With MS-B86bl, we obtain for dititanium carbide in P42/mnm a volume of the conventional unit cell (Z = 2) of 79.66 Å³. With r2SCAN+rVV10, we obtain for La6GeSe4 in Cmcm a conventional cell volume of 1302 Å³ and a number of formula units Z of 4. Calculations on the strontium chromium fluoride SrCrF6 in C2/m with r2SCAN+U yield a cell volume (Z = 2) of 200.0 Å³. Calculations on the Cu-Zn compound Cu2Zn3 in R-3m with r2SCAN+D3(BJ) yield a cell volume (hexagonal axes) of 186.3 Å³, a number of atoms in the cell of 15 and a volume per atom of 12.42 Å³. Calculations on L21 Cu2TiIn with PBE yield a unit-cell volume (16 atoms) of 245.6 Å³. Calculations on the Mg-Y-Pd-Au compound Mg3Y3Pd2Au in P-62m with PBEsol yield a unit-cell volume of 192.4 Å³ and a number of atoms in the cell of 9. With PET-OMat-S (machine-learned potential), we obtain for Cu3AgCd2Sn2Se8 in C2 a unit-cell volume of 837.4 Å³ and a number of atoms in the cell of 32. Calculations on CsY2CuTe2Se2 in P3m1 with r2SCAN+rVV10 yield a cell volume of 241.4 Å³ and a number of formula units Z of 1. Calculations on Nb2NiOs5 in Cmcm with r2SCAN yield a volume of the conventional unit cell (32 atoms) of 464.0 Å³. With PET-OMAD-S (machine-learned potential), we obtain for the W-Mo compound W3Mo2 in Fmmm a volume of the conventional unit cell of 311.3 Å³ and a number of formula units Z of 4. With r2SCAN+rVV10, we obtain for PdS2 in Fd-3m a volume of the conventional unit cell (48 atoms) of 956.6 Å³. With PBEsol, we obtain for the barium niobium molybdenum oxide Ba9Nb5Mo7O36 in C2 a unit cell volume (Z = 2) of 1523 Å³.